DFT results

We ran DFT (PBE) on Pd$_2$Ni$_3$Ir$_3$Si$_8$ (Cm) (remark: doubtful: it includes the strain energy of another functional's geometry) and found that its energy of mixing from PdNi3Si4 and PdIr3Si4 in the Pm structure is -8.867 meV/atom.